DFT results

Crystal	Space group	Case	Method	Remark	Result	experiment
Mn2Ru(CN)6	#162	-	r2SCAN meta-GGA	-	heat capacity at constant volume (50 K) 44 J/(mol K); heat capacity at constant volume (100 K) 116 J/(mol K); heat capacity at constant volume (200 K) 213 J/(mol K); heat capacity at constant volume (298 K) 261 J/(mol K); heat capacity at constant volume (600 K) 314 J/(mol K); heat capacity at constant volume (1000 K) 342 J/(mol K)	-
La2CoGaBi	#123	-	r²SCAN+rVV10	-	distance to the convex hull 128 meV/atom; cohesive energy E_c 4.47 eV atom⁻¹; density of states at the Fermi level 0.44 per eV per atom; bare electronic specific heat coefficient γ 5.20 mJ/(mol K²); ρ 7.95 g/cm3; DFT+SOC formation energy -0.663 eV atom⁻¹	-
Nd2BiO2	#139	-	r2SCAN meta-GGA	4f levels left out	distance to the convex hull 0.0 meV/atom; density of states at the Fermi level 0.14 per eV per atom; bare electronic specific heat coefficient γ 1.65 mJ/(mol K²); ρ 7.83 g/cm3; DFT+SOC formation energy -2.818 eV atom⁻¹	-
InO	#139	-	r²SCAN, harmonic	-	band-edge frequency ratio f_upper/f_lower of the first phononic bandgap calculated with r2SCAN (1 if no gap exists) 1.14; r2SCAN-calculated energy of zero-point motion 52.2 meV/atom; r2SCAN vibrational entropy at 298 K 50.0 J/(mol K)	-
RbSrCO3F	#187	-	GGA-PBEsol	-	S(298.15 K) 192.71 J/(mol K)	-
Ag4AuZn3	Pmm2	-	r2SCAN meta-GGA	-	distance to the convex hull 41 meV/atom; cohesive energy E_c 2.47 eV atom⁻¹; density of states at the Fermi level 0.25 per eV per atom; bare electronic specific heat coefficient γ 4.72 mJ/(mol K²); ρ 10.58 g/cm3; DFT+SOC formation energy -0.054 eV atom⁻¹	-
Y3Mg2RhIr2Zn	#38	-	r2SCAN meta-GGA	-	distance to the convex hull 13 meV/atom; cohesive energy E_c 4.82 eV atom⁻¹; density of states at the Fermi level 0.48 per eV per atom; bare electronic specific heat coefficient γ 10.26 mJ/(mol K²); ρ 8.06 g/cm3; DFT+SOC formation energy -0.698 eV atom⁻¹	-
La2CoMnO6	P21/c	-	r²SCAN+U	-	heat capacity at constant volume (50 K) 32 J/(mol K); heat capacity at constant volume (100 K) 86 J/(mol K); heat capacity at constant volume (200 K) 163 J/(mol K); heat capacity at constant volume (298 K) 200 J/(mol K); heat capacity at constant volume (600 K) 235 J/(mol K); heat capacity at constant volume (1000 K) 244 J/(mol K)	-
amorphous Ti65Al35 oxide	-	-	r²SCAN+rVV10	a learned potential made the glass	phonon entropy at 300 K 1.88 k_B per atom; ZPVE 80.3 meV/atom	-
NiSb-based alloy with site fractions of 5/10 Ag on the Ni sublattice and 5/10 Pb on the Sb sublattice	-	-	r2SCAN meta-GGA	it fails the test of stability	volume change on formation from the elements -6.16 %; Δ_fH -0.0167 eV/atom; E(compound) − E(competing phases) 0.1107 eV/atom	-
InMo6Se4S4	#1	-	r2SCAN meta-GGA	-	distance to the convex hull 15 meV/atom; cohesive energy E_c 4.57 eV atom⁻¹; density of states at the Fermi level 0.50 per eV per atom; bare electronic specific heat coefficient γ 17.7 mJ/(mol K²); ρ 6.24 g/cm3	-
Ca5Sn3	#140	-	r2SCAN meta-GGA	-	distance to the convex hull 40 meV/atom; cohesive energy E_c 3.25 eV atom⁻¹; density of states at the Fermi level 0.74 per eV per atom; bare electronic specific heat coefficient γ 14.00 mJ/(mol K²); ρ 3.76 g/cm3; DFT+SOC formation energy -0.725 eV atom⁻¹	-
YCuZnAl	F-43m	-	r2SCAN meta-GGA	-	distance to the convex hull 98 meV/atom; cohesive energy E_c 3.64 eV atom⁻¹; density of states at the Fermi level 0.25 per eV per atom; bare electronic specific heat coefficient γ 2.36 mJ/(mol K²); ρ 5.92 g/cm3	-
NiPd2Te2	Ibam	-	r2SCAN meta-GGA	-	distance to the convex hull 21 meV/atom; cohesive energy E_c 3.78 eV atom⁻¹; density of states at the Fermi level 0.52 per eV per atom; bare electronic specific heat coefficient γ 6.10 mJ/(mol K²); ρ 9.37 g/cm3; DFT+SOC formation energy -0.287 eV atom⁻¹	-
HfMoCr4	#216	-	r2SCAN meta-GGA	-	distance to the convex hull 229 meV/atom; cohesive energy E_c 4.14 eV atom⁻¹; density of states at the Fermi level 0.87 per eV per atom; bare electronic specific heat coefficient γ 12.24 mJ/(mol K²); ρ 9.72 g/cm3; DFT+SOC formation energy 0.183 eV atom⁻¹	-
Hf3Fe8Sn	R3m	-	r2SCAN meta-GGA	-	distance to the convex hull 0.0 meV/atom; cohesive energy E_c 5.17 eV atom⁻¹; density of states at the Fermi level 0.38 per eV per atom; bare electronic specific heat coefficient γ 10.7 mJ/(mol K²); ρ 10.55 g/cm3; DFT+SOC formation energy -0.204 eV atom⁻¹	-
Ti2MnFe	Fm-3m	-	PBEsol+DMFT	-	γ_el 13.996 mJ/(mol K²)	-
LiHoS2	R-3m	-	r2SCAN meta-GGA	-	heat capacity at constant volume (50 K) 22.0 J/(mol K); heat capacity at constant volume (100 K) 55.6 J/(mol K); heat capacity at constant volume (200 K) 84.0 J/(mol K); heat capacity at constant volume (298 K) 92.0 J/(mol K); heat capacity at constant volume (600 K) 98.0 J/(mol K); heat capacity at constant volume (1000 K) 99.2 J/(mol K)	-
ZrTi2Au6	C2/m	-	r2SCAN meta-GGA	-	distance to the convex hull 95 meV/atom; cohesive energy E_c 4.40 eV atom⁻¹; density of states at the Fermi level 0.62 per eV per atom; bare electronic specific heat coefficient γ 13.23 mJ/(mol K²); ρ 14.22 g/cm3; DFT+SOC formation energy -0.475 eV atom⁻¹	-
MgHfN2	#62	-	r2SCAN meta-GGA	-	vibrational contribution to the entropy at 50 K 4.0 J/(mol K); vibrational contribution to the entropy at 100 K 15.6 J/(mol K); vibrational contribution to the entropy at 200 K 43.6 J/(mol K); vibrational contribution to the entropy at 298 K 69.6 J/(mol K); vibrational contribution to the entropy at 600 K 128.8 J/(mol K); vibrational contribution to the entropy at 1000 K 177.2 J/(mol K)	-
orthorhombic perovskite CaVO3	-	-	r²SCAN+U	-	heat capacity at constant volume (50 K) 9.5 J/(mol K); heat capacity at constant volume (100 K) 36.5 J/(mol K); heat capacity at constant volume (200 K) 77.0 J/(mol K); heat capacity at constant volume (298 K) 97.0 J/(mol K); heat capacity at constant volume (600 K) 116.5 J/(mol K); heat capacity at constant volume (1000 K) 121.5 J/(mol K)	-
HgZnSeS	R3m	element: Hg	r²SCAN, harmonic	-	band-edge frequency ratio f_upper/f_lower of the first phononic bandgap calculated with r2SCAN (1 if no gap exists) 1.14; r2SCAN-calculated energy of zero-point motion 28.0 meV/atom; r2SCAN vibrational entropy at 298 K 160.8 J/(mol K); Hg phonon band center from r2SCAN 58 1/cm; average force constant of the Hg atoms from the r2SCAN meta-GGA 71 N/m; RMS displacement of Hg along one axis at 0 K (r2SCAN) 0.0468 Å	-
Zr2Pd4ZnAl	#164	-	PBEsol+DMFT	-	γ_el 11.504 mJ/(mol K²)	-
Fe39Co31Si10B20 glass	-	-	r2SCAN meta-GGA	a learned potential made the glass	phonon entropy at 300 K 2.84 k_B per atom; ZPVE 52.1 meV/atom	-
TbPuPBr2	#156	-	r²SCAN+rVV10	4f levels left out	distance to the convex hull 0.0 meV/atom; density of states at the Fermi level 0.33 per eV per atom; bare electronic specific heat coefficient γ 3.90 mJ/(mol K²); ρ 7.14 g/cm3; non-4f contribution to the total magnetic moment 5.61 μB per formula unit	-
MnFe2Rh	I-4m2	-	r2SCAN meta-GGA	-	distance to the convex hull 157 meV/atom; cohesive energy E_c 4.57 eV atom⁻¹; density of states at the Fermi level 0.93 per eV per atom; bare electronic specific heat coefficient γ 8.80 mJ/(mol K²); ρ 8.66 g/cm3	-
wurtzite MnO	#186	-	r²SCAN+U	-	heat capacity at constant volume (50 K) 9.2 J/(mol K); heat capacity at constant volume (100 K) 19.2 J/(mol K); heat capacity at constant volume (200 K) 33.8 J/(mol K); heat capacity at constant volume (298 K) 41.0 J/(mol K); heat capacity at constant volume (600 K) 47.4 J/(mol K); heat capacity at constant volume (1000 K) 49.0 J/(mol K)	MnO (manganosite, Fm-3m): heat capacity 45.44 J/(mol K) (298 K)
Rb2S	#62	-	r²SCAN+rVV10	-	heat capacity at constant volume (50 K) 42.3 J/(mol K); heat capacity at constant volume (100 K) 61.8 J/(mol K); heat capacity at constant volume (200 K) 71.1 J/(mol K); heat capacity at constant volume (298 K) 73.2 J/(mol K); heat capacity at constant volume (600 K) 74.4 J/(mol K); heat capacity at constant volume (1000 K) 74.7 J/(mol K)	-
MnCo3Pd	Imm2	-2.4% biaxial strain in the (010) plane	PBEsol+DMFT	-	γ_el 54.75 mJ/(mol K²)	-
AuCu3-type MgPd3	-	-	r2SCAN meta-GGA	-	heat capacity at constant volume (50 K) 31.2 J/(mol K); heat capacity at constant volume (100 K) 66.0 J/(mol K); heat capacity at constant volume (200 K) 88.8 J/(mol K); heat capacity at constant volume (298 K) 94.4 J/(mol K); heat capacity at constant volume (600 K) 98.4 J/(mol K); heat capacity at constant volume (1000 K) 99.2 J/(mol K)	-
Ni67Si33 glass	-	-	r2SCAN meta-GGA	a learned potential made the glass	phonon entropy at 300 K 3.25 k_B per atom; ZPVE 43.4 meV/atom	-
Y4In5Ga2	#10	-	r2SCAN meta-GGA	-	distance to the convex hull 68 meV/atom; cohesive energy E_c 3.70 eV atom⁻¹; density of states at the Fermi level 0.51 per eV per atom; bare electronic specific heat coefficient γ 13.1 mJ/(mol K²); ρ 6.51 g/cm3	-